First-principles data

HfFeRhIn (F-43m) was studied in DFT-r2SCAN, where its volume of the unit cell equals 262.1 Å³ and its number of atoms in the cell equals 16.
Within DFT-PBEsol, PbSn5S6 (C2/m) is found to have a unit cell volume of 575.5 Å³ and a number of atoms in the cell of 24.